crystal & symmetry & functional & remark & result \\
\hline
NaCl(100) (Fm$\bar{3}$m) on a CuAlTe$_2$(001) (I$\bar{4}$2d) substrate & - & r²SCAN+rVV10 & - & work of separation 0.116 J/m²; shortest distance across 3.69 Å; interface dipole -0.0380 eV \\
Ba2Ti3Nb4O18 & P21/c & HSE06 & - & volume 12.7 Å³/atom \\
monoclinic PdAu$_2$ & C2/m & r2SCAN & metallic, and in good metals electrons carry most of the heat & bulk over shear modulus 5.57; longitudinal sound speed 3.49 km/s; transverse sound speed 1.33 km/s; mean sound speed 1.51 km/s; Debye temperature 176 K; minimum lattice thermal conductivity 0.53 W/(m K) \\
C21H14F2OS & P21 & r²SCAN+rVV10 & - & energy above hull 215 meV/atom; cohesive energy 5.32 eV/atom; density 1.52 g/cm³ \\
HfIr2Si2 & I4/mmm & MACE-MPA-0 (machine-learned potential) & - & volume 15.5 Å³/atom \\
hexagonal Ta$_5$CN$_4$ & P$\bar{6}$m2 & r2SCAN & - & net magnetic moment 0.00 μB/atom \\
monoclinic Ba$_3$PtIn$_3$ & C2/m & r2SCAN & - & computed band gap with spin-orbit coupling 0.00 eV \\
Nb2InC MAX phase & P63/mmc & r2SCAN & - & phonon-limited resistivity at 300 K along the best direction 19.94 μΩ cm \\